Calculated properties

With r²SCAN, we obtain for β-strontium bromide a ΔE (rutile) of 18 meV atom⁻¹.